DFT results

At the DFT-r2SCAN level, MnZn (Pm-3m, cubic) (remark: not the ground state; doubtful) shows a unit-cell volume of 28.72 Å³, a number of atoms in the cell of 2 and a volume per atom of 14.36 Å³.
According to r²SCAN+SOC, Ba4Mg2PtAuSn4 (Imm2, orthorhombic) has a unit cell volume (Z = 2) of 797.2 Å³.
At the vdW-DF2 level, LaH2I (R-3m, rhombohedral) shows a unit cell volume (hexagonal axes, 24 atoms) of 542.3 Å³ and a volume per atom of 22.60 Å³.
At the MS2 level, Ba2HgS5 (Pnma, orthorhombic) shows a unit cell volume of 894.1 Å³, a number of atoms in the cell of 32 and a volume per atom of 27.94 Å³.
According to r²SCAN+rVV10, Sn3CuO4 (Amm2, orthorhombic) has a unit cell volume of 271.2 Å³, a number of formula units Z of 2 and a volume per atom of 16.95 Å³.
According to DFT-r2SCAN, Sc5N4 (R-3m) has a cell volume V (hexagonal axes) of 349.1 Å³ and a number of atoms in the cell of 27.
According to TM, BaPdBiO6 (P312, trigonal) has a unit cell volume (Z = 1) of 146.6 Å³ and a volume per atom of 16.29 Å³.
According to DFT (LDA), Ti2AlC MAX phase (P6_3/mmc, hexagonal) has a conventional cell volume (Z = 2) of 106.3 Å³ and a volume per atom of 13.29 Å³.
At the r²SCAN+rVV10 level, RbBeSb (Pnma, orthorhombic) shows a unit-cell volume of 370.4 Å³ and a number of atoms in the cell of 12.
According to DFT-r2SCAN, Na2RaSiO4 (P21) has a cell volume of 243.7 Å³ and a number of formula units Z of 2.
According to SevenNet-0 (machine-learned potential), Sn3SiGe4 (R3, rhombohedral) has a volume of the conventional unit cell (hexagonal axes) of 611.8 Å³, a number of formula units Z of 3 and a volume per atom of 25.49 Å³.
According to r²SCAN+rVV10, Sc2GeTe4 (R-3m, rhombohedral) has a unit cell volume (hexagonal axes, Z = 3) of 611.1 Å³.
At the DFT-PBE level, cadmium telluride (P6_3/mmc, hexagonal) shows a cell volume of 116.4 Å³, a number of atoms in the cell of 4 and a volume per atom of 29.11 Å³.
According to DFT-PBEsol, gamma-germanium nitride has a unit cell volume of 557.4 Å³, a number of atoms in the cell of 56 and a volume per atom of 9.953 Å³.
According to DFT-r2SCAN, KMgAgTe2 (I-4m2) has a conventional cell volume of 311.2 Å³ and a number of atoms in the cell of 10.
According to DFT (LDA), K2PtS2 (Immm, orthorhombic) has a cell volume of 223.8 Å³, a number of formula units Z of 2 and a volume per atom of 22.38 Å³.
According to DFT-r2SCAN, Sr4AlGe3 (Pmm2, orthorhombic) has a conventional cell volume (Z = 1) of 238.9 Å³.
According to DFT-r2SCAN, InGaTe3 (P6_3/mmc, hexagonal) has a conventional cell volume of 322.3 Å³ and a number of atoms in the cell of 10.
At the r²SCAN+rVV10 level, ZrSeF2 (I4/mmm, tetragonal) shows a unit cell volume (16 atoms) of 269.9 Å³.
According to DFT-PBEsol, Bi2MoO6 (I-42m, tetragonal) has a volume of the conventional unit cell (Z = 2) of 279.7 Å³.
According to DFT-PBE, SnSiO4 (Cmmm) has a unit cell volume of 122.6 Å³ and a number of formula units Z of 2.
According to DFT-r2SCAN, ThTcCoSi2 (Cccm, orthorhombic) has a unit-cell volume (Z = 4) of 333.2 Å³.
According to DFT-r2SCAN, Cd4SeS3 (Cmmm, orthorhombic) has a cell volume of 336.2 Å³, a number of formula units Z of 2 and a volume per atom of 21.01 Å³.
According to MS1, TlAlPAs (Pmm2, orthorhombic) has a conventional cell volume of 201.5 Å³ and a number of formula units Z of 2.
According to DFT-r2SCAN, Hf2TaOs5Ga2 (R-3m, rhombohedral) has a cell volume (hexagonal axes, 30 atoms) of 466.8 Å³.
At the SevenNet-l3i5 (machine-learned potential) level, Mg3Cd3Mn2O8 (Pmm2) (remark: not the ground state) shows a unit cell volume of 185.9 Å³ and a number of formula units Z of 1.
At the rVV10 level, HHgCl3 (P-1) shows a conventional cell volume of 245.9 Å³, a number of atoms in the cell of 10 and a volume per atom of 24.59 Å³.
At the DFT-PBEsol level, In2GaP2As (Imm2, orthorhombic) shows a unit-cell volume (Z = 2) of 293.3 Å³.
According to SevenNet-l3i5 (machine-learned potential), MnCoNi2B4 (Pm, monoclinic) has a conventional cell volume of 65.02 Å³ and a number of formula units Z of 1.
At the PET-OMAD-S (machine-learned potential) level, GeSiC2 (R3m, rhombohedral) shows a volume of the conventional unit cell (hexagonal axes) of 133.2 Å³ and a number of formula units Z of 3.
According to BLYP, rock-salt niobium carbide has a unit cell volume of 93.46 Å³ and a number of formula units Z of 4.
At the HSE12 level, Sc3AlO (P6_3/mmc, hexagonal) shows a volume of the conventional unit cell of 170.3 Å³ and a number of atoms in the cell of 10.